FeInIrTi [F-43m] by DFT-r2SCAN → total magnetic moment per atom 0.0 Bohr magnetons per atom